Calculations on CdIn4Sn4 (#8) with PBEsol yield a cell volume (Z = 2) of 457.7 Å³.
With GFN1-xTB (tight binding), we obtain for Si3GeC4 (#215) a unit cell volume of 92.04 Å³, a number of formula units Z of 1 and a volume per atom of 11.50 Å³.
Calculations on CaGeF4 (Amm2) with r2SCAN yield a cell volume V of 169.0 Å³ and a number of atoms in the cell of 12.
Calculations on MgTaIr2 (#139) with r2SCAN+SOC yield a conventional cell volume (8 atoms) of 123.0 Å³.
Calculations on SrCu2GeSe4 (#152) with r2SCAN yield a cell volume (24 atoms) of 577.7 Å³ and a volume per atom of 24.07 Å³.
Calculations on Co2PtCuAl2 (P-4m2) with MACE-MPA-0 (machine-learned potential) yield a conventional cell volume (6 atoms) of 94.25 Å³.
Calculations on ordered Ti0.5Hf0.5Se2 (#74) with PET-MAD-S 1.6 (machine-learned potential) yield a cell volume V of 575.5 Å³ and a number of atoms in the cell of 24.
Calculations on TaMoRhPt (#47) with LDA yield a unit cell volume of 59.35 Å³ and a number of formula units Z of 1.
Calculations on K2TlCdF5 (#71) with r2SCAN yield a unit cell volume (18 atoms) of 337.0 Å³.
With PBE, we obtain for γ-CuBr (#216) a conventional cell volume of 187.4 Å³ and a number of formula units Z of 4.
With r2SCAN, we obtain for Sr3YScO6 (#167) a unit-cell volume (hexagonal axes) of 982.1 Å³ and a number of formula units Z of 6.
Calculations on Cs2CdPbBr6 (#225) with PBEsol yield a unit-cell volume (40 atoms) of 1459 Å³.
With PBEsol, we obtain for Sc3Co2Zn (#123) a cell volume of 94.26 Å³ and a number of atoms in the cell of 6.
Calculations on Ta2MoReS8 (#8) with PBE+D3(BJ) yield a volume of the conventional unit cell (24 atoms) of 425.7 Å³.
Calculations on CdHgZn2Te4 (#160) with r2SCAN yield a volume of the unit cell (hexagonal axes) of 765.8 Å³, a number of atoms in the cell of 24 and a volume per atom of 31.91 Å³.
Calculations on AlB2-type YB2 with PBEsol yield a volume of the unit cell (3 atoms) of 35.48 Å³.
Calculations on fcc Ar with LDA yield a unit cell volume (4 atoms) of 120.1 Å³ and a volume per atom of 30.03 Å³.
With r2SCAN+rVV10, we obtain for SnPtS2Se2 (#10) a unit cell volume of 136.2 Å³ and a number of formula units Z of 1.
Calculations on BaCaAu2P2 (#164) with HISS yield a cell volume V of 137.8 Å³, a number of formula units Z of 1 and a volume per atom of 22.96 Å³.
With r2SCAN, we obtain for RuPt4NiSi4 (#6) a unit cell volume (10 atoms) of 142.7 Å³ and a volume per atom of 14.27 Å³.
Calculations on Cs4BeAsP (R3m) with MS2 yield a unit cell volume (hexagonal axes) of 879.8 Å³ and a number of formula units Z of 3.
Calculations on IrO2 (Pa-3) with PBE yield a unit-cell volume of 119.9 Å³ and a number of formula units Z of 4.
Calculations on HfZr3Se8 (Cmmm) with r2SCAN yield a unit cell volume of 565.3 Å³ and a number of atoms in the cell of 24.
With PBEsol, we obtain for Y2BiO2 (Fmmm) (remark: doubtful: it relaxed to a cell whose proportions differ from the given one's by over 8%) a volume of the unit cell of 392.6 Å³, a number of atoms in the cell of 20 and a volume per atom of 19.63 Å³.